Calculated properties

Calculations on ZrZn2Ge2 (space group Cmcm) with DFT-r2SCAN yield an energy below which phonons contribute half of the electrical resistivity at 77 K of 14 meV. Calculations on TaW (space group Fd-3m) with DFT-r2SCAN yield an energy below which phonons contribute half of the electrical resistivity at 77 K of 18 meV.